BaPbZr2O6 (space group R3)
functional: r2SCANh
remark: doubtful: it includes the strain energy of another functional's geometry
mixing enthalpy with respect to R-3 PbZrO3 and R-3 BaZrO3: 3.793 meV/atom

HfZrP2S2 (space group Imm2), fixed HfZrAs2S2 cell
functional: HSE06 hybrid DFT
density of electronic states g(E) within roughly 0.2 eV on either side of the Fermi level: 0.106 states/eV per atom

RbK5O3 (space group C2/m)
functional: HSE06 hybrid DFT
theoretical band gap: 1.8 eV

defect stannite ZnGa2Se4
functional: r2SCAN meta-GGA
energy above the convex hull: 8 meV/atom
crystal binding energy relative to isolated atoms: 3.23 eV per atom
D_calc: 5.14 g cm⁻³
lab value: ZnGa2Se4 (defect chalcopyrite, I-4): density = 5.21 g/cm³ (structure type marked uncertain)

ZnGeP2(110)/Ga2AsP(100) [zincblende (110)] heterostructure
functional: r2SCAN+rVV10 with HSE06 band edges
valence band offset Ev(film) − Ev(substrate): -0.217 eV
conduction band offset Ec(film) − Ec(substrate): -0.109 eV

NaBe2Ni7ScAl12O36 (space group P-6)
functional: r2SCAN meta-GGA
D_calc: 4.25 g cm⁻³
signed distance to the hull of all other phases (positive above): 71 meV/atom
crystal binding energy relative to isolated atoms: 5.60 eV per atom

Na2Se2 (space group P63/mmc)
functional: HSE06 + SOC
intrinsic electrical conductivity divided by the relaxation time at 900 K: 0.0020 ×10¹⁸ per Ω m s

IrNi (10-10) surface (space group R-3m), film thickness 6.1 Å
functional: vdW-DF
remark: doubtful: it includes the strain energy of another functional's geometry
E_surf: 2.6 J/m^2

CdTe(111)B/cubic HfO2(111) heterostructure
functional: r2SCAN+rVV10 with HSE06 band edges
valence band offset Ev(film) − Ev(substrate): 2.42 eV
conduction band offset Ec(film) − Ec(substrate): -1.72 eV

CaPt2Al9 (space group I41/amd)
functional: r2SCAN meta-GGA
colour parameter L*: 85
CIE a*: 1
CIELAB b*: 1
C*: 2

Ca2YCu2 (space group P4/mbm)
functional: r2SCAN meta-GGA
second-order elastic constant C11: 71.3 GPa
second-order elastic constant C12: 31.9 GPa
second-order elastic constant C13: 34.1 GPa
second-order elastic constant C33: 57.5 GPa
second-order elastic constant C44: 26.5 GPa
second-order elastic constant C66: 20.3 GPa

C11H9ClN4O4 (space group P-1)
functional: r2SCAN+rVV10 shifted to the HSE06 gap
refractive index in the long-wavelength limit: 1.81
electronic contribution to the dielectric constant: 3.29
refractive index at 589 nm: 1.88
long-wavelength birefringence: 0.362
birefringence value (Δn) at λ = 589 nm: 0.433
constringence: 15

amorphous germanium-sulfur (15 at.% Ge and 85 at.% S)
functional: r2SCAN+rVV10
remark: a learned potential made the glass
material density: 2.32 g cm⁻³

Mo2IrSi3 (space group P4/mmm)
functional: PET-OMat-S (machine-learned potential)
frequency of the lowest Γ-point optical mode (negative values denote imaginary frequencies): 10.80 cm^-1

La2FeCuN (space group P4/mmm)
functional: r2SCAN meta-GGA
unscreened Drude ħω_p: 3.16 eV
ħω of the lowest plasmon: 11.46 eV
total solar absorptance of an opaque surface: 47 %
visible light transmittance of a 10 nm film: 31 %
hyperbolic spectral bandwidth Δ(ħω): 0.00 eV
mean ε2 over 800–2500 nm (interband only, no Drude term): 30

Cs3Sr2Br5Cl2 (space group I4/mmm)
functional: r2SCAN+rVV10
heat of formation: -2.3 eV per atom

alpha-Zr (space group P6_3/mmc)
functional: r2SCAN meta-GGA
linear thermal expansion coefficient αa at 300 K: 5.5 ×10⁻⁶ K⁻¹
αb (300 K): 5.5 ×10⁻⁶ K⁻¹
αc(300 K): 7.2 ×10⁻⁶ K⁻¹
lab value: linear thermal expansion coefficient = 5.7 10⁻⁶/K (α, single crystal, in the basal plane), linear thermal expansion coefficient = 6.5 10⁻⁶/K (along c, 298 K)

Ag2CdSiS4 (space group I-42m)
functional: r2SCAN meta-GGA
ordinary refractive index: 2.410
refractive index nc (E ∥ c): 2.444

FrTlS (space group Pnma)
functional: r2SCAN+rVV10
francium electric field gradient (Vzz): 18.3 ×10²¹ V/m²
η of the EFG at Fr: 0.93
thallium electric field gradient (Vzz): -12.6 ×10²¹ V/m²
η of the EFG at Tl: 0.26
sulfur electric field gradient (Vzz): -2.55 ×10²¹ V/m²
η of the EFG at S: 0.03

Ni4SnBiSb2 (space group Pmm2), 1/1 superlattice
functional: DFT (PBEsol)
heat of formation: -0.1 eV per atom

TiPtAl (space group P-62m)
functional: r2SCAN meta-GGA
DOS at EF: 0.36 per eV per atom

BeGeAsP (space group Cc)
functional: r2SCAN + SOC
remark: The undoped crystal's own electrons and holes change the coefficient by 10 μV/K or more up to 10¹⁸ per cm³ at 900 K, and the second set's often at heavier doping and lower temperature too. Those values hang on the gap, and on giving electrons and holes the same relaxation time. r2SCAN usually makes a gap too narrow. HSE06 gives these bands a gap of 1.33 eV
intrinsic carrier concentration at 600 K: 4.5e+15 cm^-3
intrinsic carrier concentration at 900 K: 2e+17 cm^-3

Y3RuNi2 (space group P4/mmm), fixed Y3RuAu2 cell
functional: r2SCAN meta-GGA
ρλ along the c-axis: 10.53 10⁻¹⁶ Ω m²

Ba3Pd2Ag4 (space group C2/m)
functional: r2SCAN meta-GGA
Ba 5d PDOS at EF (states/eV/Ba atom): 0.45
Pd 4d PDOS at EF (states/eV/Pd atom): 0.14
Ag 4d PDOS at EF (states/eV/Ag atom): 0.031